Simulation summary

Formula	Symmetry	System	Theory	Surface ionization potential [eV]
CaCd4O5	I4/m, #87	(001)-oriented surface	r²SCAN	4.9
SrCuScTe3	Cmcm, #63	(011)-oriented surface	r²SCAN	4.8
α-triphosphorus pentanitride	C2/c, #15	(20-1)-oriented surface, a half-occupied layer of P termination above P and N, from the bulk band edges	HSE06	7.1
AcCN2F	P21/m, #11	(010)-oriented surface, 12.3 Å thick	HISS	5.6